formula & space group & method & frequency of the most intense IR-active phonon [cm^-1] & IIR of the strongest band [km/mol] & ΣI_IR [km/mol] & maximum polar-mode LO frequency ωLO [cm^-1] \\
\hline
LiTiSi2O6 clinopyroxene & C2/c, #15 & r2SCAN+U and HSE06 & 867 & 1424 & 8827 & 1184 \\
CuZnP2O7 & C2, #5 & r2SCAN and HSE06 & 1032 & 2190 & 8857 & 1236 \\
Zn4TeSe3 & P-43m, #215 & r2SCAN+rVV10 and r2SCAN & 201 & 1065 & 1325 & 240 \\
Bi2ScInO6 & R3, #146 & r2SCAN meta-GGA & 222 & 2456 & 10530 & 645 \\
CaGeS2 & Pmc2_1, #26 & r2SCAN meta-GGA & 142 & 1058 & 2418 & 370 \\
HfZr2Ni4Bi4 & I-42m, #121 & r2SCAN meta-GGA & 216 & 1531 & 2479 & 236 \\
NaSb3F10 & P63 & r2SCAN meta-GGA & 442 & 1169 & 4250 & 600 \\
Ba5Tm8Zn4O21 & I4/m & r2SCAN meta-GGA & 284 & 5700 & 27028 & 613 \\